First-principles data

r²SCAN with HSE06 band edges predicts that interstitial H in quartz-type BAsO4 (space group P3121) has an E(+1/−1) - E<sub>VBM</sub> of 3.99 eV and an E<sub>CBM</sub> - E(+1/−1) of 2.57 eV.

r²SCAN gives a random alloy of Co0.5Mn0.5Si (space group P213) a ΔH<sub>f</sub> of -0.38 eV/atom.

EAM (force field) gives the (110) surface of TiFeCuAl (space group F-43m) (4.1 Å film) a specific surface energy of 1.46 J/m².

r²SCAN+rVV10 gives DyCo(CN)6·4H2O (space group Cmcm) a phonon cutoff frequency of 3752 cm⁻¹, a highest zone-centre LO frequency of 3752 cm⁻¹, a first moment of the normalized phonon density of states of 889 cm⁻¹, a Debye temperature from the mean lattice vibrational frequency of 1706 K, a max. phononic bandgap width of 1170 cm⁻¹ and a zero-point energy of 165.4 meV/atom.

HSE gives HfLa<sub>2</sub>CaO<sub>6</sub> (space group R3, No. 146) a calculated minimum direct band gap of 6.17 eV, a calculated band gap in the presence of spin-orbit coupling of 6.05 eV and a calculated smallest direct gap including spin–orbit coupling (SOC) of 6.16 eV.

r²SCAN predicts that Al<sub>3</sub>Ba<sub>2</sub>Si (space group Pmm2, No. 25) has a ⟨q<sub>Bader</sub>⟩(Ba) of 1.21 e, a ⟨q<sub>Bader</sub>⟩(Al) of -0.07 e and a ⟨q<sub>Bader</sub>⟩(Si) of -2.20 e.

r²SCAN gives In<sub>2</sub>Ca<sub>3</sub>P<sub>4</sub> (space group Pnnm, No. 58) a high-frequency relative permittivity of 8.88, an ionic part of the relative permittivity of 10.6, a refractive index n of 2.98, a linear birefringence of 0.094, a sub-bandgap reflectance of 0.247 and an optical polarizability of 37.3 Å³ per formula unit.

r²SCAN+rVV10 predicts that NbTl<sub>2</sub>CsS<sub>4</sub> (space group I-42m, No. 121) has an ab-plane effective electron mass of 1.5 m_e and a m<sub>e</sub>* along c of 1.7 m_e.

MS1 gives BaCuBSe3 (space group C2/m) (at 2 GPa) a calculated E<sub>g</sub> of 1.02 eV.

r²SCAN predicts that MnCo2Ga4 (space group P4/mmm) has an incompressibility of 110 GPa.

OFR2 gives ScNaTe<sub>2</sub> (space group R-3m, No. 166) an electron band mass of 0.60 m_e.

HSE gives PbTl<sub>3</sub>Rb<sub>3</sub>O<sub>8</sub> (space group R-3m, No. 166) a calculated E<sub>g</sub> of 2.13 eV.

r²SCAN with HSE06 band edges predicts that a beryllium-on-germanium antisite in chalcopyrite BeGeAs<sub>2</sub> (under the most favorable growth conditions for the defect) (remark: further charges may be stable) has a formation energy for E<sub>F</sub> in the middle of the band gap of 0.15 eV.

r²SCAN predicts that Mn<sub>6</sub>Si<sub>2</sub>B (space group P-62m, No. 189) has a σ<sub>abs</sub>/V for a small spherical nanoparticle in water at λ = 400–700 nm of 16 μm²/μm³ and a σ<sub>abs</sub>/V for a small spherical nanoparticle in water at λ = 700–1350 nm of 5.2 μm²/μm³.

r²SCAN gives Pt<sub>12</sub>MgB<sub>4</sub> (space group Im-3, No. 204) a perceptual lightness L* of 81, a CIELAB a* of -2, a colour coordinate b* of 12 and a C* of 12.

r²SCAN+U gives CrPb<sub>3</sub>O<sub>6</sub> (space group Cmc2<sub>1</sub>, No. 36) an atomic volume of 17.3 Å³ per atom.

r²SCAN gives Ce<sub>3</sub>N<sub>2</sub>Te<sub>2</sub> (space group C2/m, No. 12) a zz component of the N electric-field-gradient tensor in its principal axis system of -0.76 ×10²¹ V/m², an asymmetry parameter of the electric field gradient at N of 0.24, an abs(C<sub>Q</sub>) for N of 0.377 MHz, a highest zero-field quadrupole resonance frequency of the N nuclei of 0.305 MHz, a zz component of the Te electric-field-gradient tensor in its principal axis system of 4.81 ×10²¹ V/m² and an asymmetry parameter of the electric field gradient at Te of 0.25.

r²SCAN predicts that Ag3CrF6 (space group P21/c) has an elastic shear modulus of 9 GPa and an elastic modulus of 25 GPa.

r²SCAN predicts that SmMn2Ge2 (samarium manganese germanide) (space group I4/mmm, no. 139) has an abs(C<sub>Q</sub>) for Ge of 47.4 MHz and a highest zero-field quadrupole resonance frequency of the Ge nuclei of 7.90 MHz.

r²SCAN gives Zr<sub>6</sub>Sc<sub>2</sub>N<sub>7</sub> (space group Fm-3m, No. 225) a density ρ of 6.41 g cm⁻³, an energy above the convex hull of competing phases of 6 meV/atom, a cohesive energy E<sub>c</sub> of 6.96 eV/atom and a DOS at E<sub>F</sub> of 0.34 per eV per atom.

r²SCAN+U gives FeMnLa<sub>2</sub>O<sub>6</sub> (space group C2/m, No. 12) an average Bader volume of La of 17.7 Å3, an average Bader volume of Mn of 7.6 Å3, an average Bader volume of Fe of 7.2 Å3 and an average Bader volume of O of 12.0 Å3.

r²SCAN predicts that the (10-11) surface of CaNd3Sc4Te8 (space group R3m) has a specific surface energy of 0.54 J/m².

r²SCAN predicts that W<sub>31</sub>N<sub>48</sub> (space group C2, No. 5) has a ΔH<sub>f</sub> of -0.45 eV/atom.

r²SCAN predicts that Ga<sub>9</sub>Co<sub>3</sub>Lu<sub>2</sub> (space group Cmcm, No. 63) has a DOS at the Fermi level of 0.34 per eV per atom.